First-principles data

When rhombohedral Y4N3S (R-3m) is calculated with r2SCAN+rVV10, the volume of the unit cell (hexagonal axes) is 385.0 Å³, the number of formula units Z is 3 and the volume per atom is 16.04 Å³.
We ran HSE06 on orthorhombic CaLaPd2Si4 (Amm2) and found that its volume of the unit cell (16 atoms) is 305.1 Å³.
We ran PBEsol on orthorhombic PbHfS3 (Pnma) and found that its cell volume is 454.4 Å³, its number of formula units Z is 4 and its volume per atom is 22.72 Å³.
When tetragonal lead(II) tungstate is calculated with r2SCAN, the cell volume (24 atoms) is 361.4 Å³.
When InAl2B2N5 (R3m) is calculated with PET-OMat-S (machine-learned potential), the unit cell volume (hexagonal axes) is 291.9 Å³ and the number of formula units Z is 3.
When Li4SrSe2I2 (P4/mmm) is calculated with RPBE, the cell volume (Z = 1) is 276.6 Å³ and the volume per atom is 30.73 Å³.
When orthorhombic BaNbCN (Cmce) is calculated with r2SCAN, the unit cell volume is 640.3 Å³ and the number of formula units Z is 8.
When α-NaFeO2-type KBiSe2 is calculated with LDA, the cell volume V (hexagonal axes, 12 atoms) is 343.1 Å³.
When tetragonal Ti2RuPt (P4/mmm) is calculated with r2SCAN, the unit cell volume (Z = 1) is 60.12 Å³.
We ran r2SCAN on monoclinic CsPH (C2/m) and found that its volume of the unit cell is 331.7 Å³ and its number of atoms in the cell is 12.
We ran r2SCAN on tetragonal BaRuRhAs2 (I-4m2) and found that its cell volume V is 215.1 Å³, its number of atoms in the cell is 10 and its volume per atom is 21.51 Å³.
When InGaN2 (P-6m2) is calculated with PET-OMAD-S (machine-learned potential), the cell volume (4 atoms) is 52.44 Å³.
We ran PBE on tetragonal Cr8PdGe2Sb4 (I-42m) and found that its unit-cell volume is 471.6 Å³, its number of atoms in the cell is 30 and its volume per atom is 15.72 Å³.
When CaLa2SbN (P4/mmm) is calculated with SG4, the cell volume V is 121.4 Å³ and the number of atoms in the cell is 5.
When monoclinic Cr5F13 (C2/m) is calculated with r2SCAN+U, the cell volume (Z = 4) is 907.9 Å³.
We ran r2SCAN+rVV10 on β-aluminium telluride and found that its volume of the unit cell is 1330 Å³ and its number of formula units Z is 8.
We ran r2SCAN on hexagonal Re47Sn (P-62m) and found that its cell volume V (Z = 1) is 710.4 Å³ and its volume per atom is 14.80 Å³.
We ran PBEsol on L12 TaRh3 and found that its unit cell volume is 56.90 Å³ and its number of atoms in the cell is 4.
When tetragonal Na5CoO2S (P4/mmm) is calculated with r2SCAN, the cell volume V (Z = 1) is 165.6 Å³.
When monoclinic HgZn4Se5 (P2_1) is calculated with r2SCAN+rVV10, the cell volume V is 471.6 Å³ and the number of formula units Z is 2.
When orthorhombic Li4BeN2 (Pnnm) is calculated with PBE, the volume of the unit cell (14 atoms) is 129.6 Å³ and the volume per atom is 9.260 Å³.
When monoclinic Ca2ZrO3 (Pm) is calculated with r2SCAN, the volume of the conventional unit cell is 1105 Å³ and the number of atoms in the cell is 78.
We ran rev-vdW-DF2 on monoclinic Sc2TiS5 (C2/m) and found that its unit cell volume is 333.0 Å³ and its number of formula units Z is 2.
We ran PBEsol on tetragonal TiGe (I-4m2) and found that its cell volume is 66.20 Å³, its number of atoms in the cell is 4 and its volume per atom is 16.55 Å³.